Computed values

Task: estimate the Boltzmann equation in r²SCAN result for ordered GaSb$_{0.8}$P$_{0.2}$ (I$\bar{4}$, No. 82) (temperature: 300).
Answer: directionally averaged lattice thermal conductivity κ$_L$ at 300 K from the r2SCAN phonon BTE 18.52 W/(m·K), lattice thermal conductivity along the least conductive direction at 300 K (BTE, r2SCAN) 18.36 W/(m·K), ratio of maximum to minimum directional lattice thermal conductivity at 300 K from the Boltzmann transport equation with the r2SCAN functional 1.01, mean fractional phonon linewidth at T = 300 K from r²SCAN Boltzmann transport calculations 0.44 % and off-diagonal share of the lattice thermal conductivity at 300 K from r2SCAN Boltzmann transport 0.33 %

Task: estimate the Boltzmann equation in r²SCAN+rVV10 result for CdInSbTe (Pmn2$_1$, No. 31) (temperature: 300).
Answer: directionally averaged lattice thermal conductivity κ$_L$ at 300 K from the r2SCAN phonon BTE 4.64 W/(m·K), lattice thermal conductivity along the least conductive direction at 300 K (BTE, r2SCAN) 4.11 W/(m·K), ratio of maximum to minimum directional lattice thermal conductivity at 300 K from the Boltzmann transport equation with the r2SCAN functional 1.24, mean fractional phonon linewidth at T = 300 K from r²SCAN Boltzmann transport calculations 2.05 % and off-diagonal share of the lattice thermal conductivity at 300 K from r2SCAN Boltzmann transport 1.69 %

Q: What does Boltzmann equation in r²SCAN+rVV10 give for CdZnSb2 (Pca21) (temperature: 300)?
A: The directionally averaged lattice thermal conductivity κ$_L$ at 300 K from the r2SCAN phonon BTE is 1.51 W/(m·K), the lattice thermal conductivity along the least conductive direction at 300 K (BTE, r2SCAN) is 1.42 W/(m·K), the ratio of maximum to minimum directional lattice thermal conductivity at 300 K from the Boltzmann transport equation with the r2SCAN functional is 1.16, the mean fractional phonon linewidth at T = 300 K from r²SCAN Boltzmann transport calculations is 4.16 % and the off-diagonal share of the lattice thermal conductivity at 300 K from r2SCAN Boltzmann transport is 9.13 %.

Task: estimate the Boltzmann equation in r²SCAN result for BaMgSn$_2$Te$_2$O$_{12}$ (P312, No. 149) (temperature: 300).
Answer: directionally averaged lattice thermal conductivity κ$_L$ at 300 K from the r2SCAN phonon BTE 5.07 W/(m·K), lattice thermal conductivity along the least conductive direction at 300 K (r2SCAN) 2.54 W/(m·K), maximum-to-minimum directional phonon thermal conductivity ratio at 300 K from the r²SCAN functional 2.5, mean phonon Γ/ω (r2SCAN, 300 K) 1.2 % and off-diagonal share of the lattice thermal conductivity at 300 K from r2SCAN Boltzmann transport 4.30 %

Task: estimate the Boltzmann equation in r²SCAN+rVV10 result for CsInSb$_2$As$_2$ (C222$_1$, No. 20) (temperature: 300).
Answer: directionally averaged lattice thermal conductivity κ$_L$ at 300 K from the r2SCAN phonon BTE 1.14 W/(m·K), lattice thermal conductivity along the least conductive direction at 300 K (BTE, r2SCAN) 0.50 W/(m·K), ratio of maximum to minimum directional lattice thermal conductivity at 300 K from the Boltzmann transport equation with the r2SCAN functional 3.53, mean fractional phonon linewidth at T = 300 K from r²SCAN Boltzmann transport calculations 1.39 % and off-diagonal share of the lattice thermal conductivity at 300 K from r2SCAN Boltzmann transport 3.64 %

Q: What does Boltzmann equation in r²SCAN+rVV10 give for VRhGe (F$\bar{4}$3m, No. 216) (temperature: 300, grain: 20)?
A: The directionally averaged lattice thermal conductivity κ$_L$ at 300 K from the r2SCAN phonon BTE is 29.79 W/(m·K), the lattice thermal conductivity along the least conductive direction at 300 K (BTE, r2SCAN) is 29.79 W/(m·K), the ratio of maximum to minimum directional lattice thermal conductivity at 300 K from the Boltzmann transport equation with the r2SCAN functional is 1.00, the mean fractional phonon linewidth at T = 300 K from r²SCAN Boltzmann transport calculations is 0.31 %, the off-diagonal share of the lattice thermal conductivity at 300 K from r2SCAN Boltzmann transport is 0.66 % and the average lattice thermal conductivity at 300 K for a grain size of 20 nm (r2SCAN+rVV10) is 6.96 W/(m·K).

Task: estimate the Boltzmann equation in r²SCAN result for CuAu-ordered Ga$_{0.5}$Al$_{0.5}$N (temperature: 300, grain: 20).
Answer: directionally averaged lattice thermal conductivity κ$_L$ at 300 K from the r2SCAN phonon BTE 145.20 W/(m·K), lattice thermal conductivity along the least conductive direction at 300 K (BTE, r2SCAN) 118.61 W/(m·K), ratio of maximum to minimum directional lattice thermal conductivity at 300 K from the Boltzmann transport equation with the r2SCAN functional 1.34, mean fractional phonon linewidth at T = 300 K from r²SCAN Boltzmann transport calculations 0.33 %, off-diagonal share of the lattice thermal conductivity at 300 K from r2SCAN Boltzmann transport 0.04 % and mean phonon thermal conductivity κ$_{ph}$ at 300 K and 20 nm grain size calculated with the r2SCAN functional 18.2 W/(m·K)

Q: What does Boltzmann equation in r²SCAN give for B$_2$PN (I$\bar{4}$2d, No. 122) (temperature: 300, grain: 20)?
A: The directionally averaged lattice thermal conductivity κ$_L$ at 300 K from the r2SCAN phonon BTE is 178.57 W/(m·K), the lattice thermal conductivity along the least conductive direction at 300 K (BTE, r2SCAN) is 165.48 W/(m·K), the ratio of maximum to minimum directional lattice thermal conductivity at 300 K from the Boltzmann transport equation with the r2SCAN functional is 1.12, the mean fractional phonon linewidth at T = 300 K from r²SCAN Boltzmann transport calculations is 0.16 %, the off-diagonal share of the lattice thermal conductivity at 300 K from r2SCAN Boltzmann transport is 0.23 % and the mean phonon thermal conductivity κ$_{ph}$ at 300 K and 20 nm grain size calculated with the r2SCAN functional is 23.1 W/(m·K).

Task: estimate the Boltzmann equation in r²SCAN result for LiCuBeSiS$_4$ (I$\bar{4}$, No. 82) (temperature: 300).
Answer: directionally averaged lattice thermal conductivity κ$_L$ at 300 K from the r2SCAN phonon BTE 7.48 W/(m·K), lattice thermal conductivity along the least conductive direction at 300 K (r2SCAN) 7.30 W/(m·K), ratio of maximum to minimum directional lattice thermal conductivity at 300 K from the Boltzmann transport equation with the r2SCAN functional 1.07, mean fractional phonon linewidth at T = 300 K from r²SCAN Boltzmann transport calculations 1.73 % and off-diagonal share of the lattice thermal conductivity at 300 K from r2SCAN Boltzmann transport 2.30 %

Q: What does Boltzmann equation in r²SCAN give for ZnTiN2 (P-4m2) (temperature: 300, grain: 20)?
A: The directionally averaged lattice thermal conductivity κ$_L$ at 300 K from the r2SCAN phonon BTE is 39.28 W/(m·K), the lattice thermal conductivity along the least conductive direction at 300 K (BTE, r2SCAN) is 29.33 W/(m·K), the ratio of maximum to minimum directional lattice thermal conductivity at 300 K from the Boltzmann transport equation with the r2SCAN functional is 1.51, the mean fractional phonon linewidth at T = 300 K from r²SCAN Boltzmann transport calculations is 0.97 %, the off-diagonal share of the lattice thermal conductivity at 300 K from r2SCAN Boltzmann transport is 0.32 % and the mean phonon thermal conductivity κ$_{ph}$ at 300 K and 20 nm grain size calculated with the r2SCAN functional is 8.9 W/(m·K).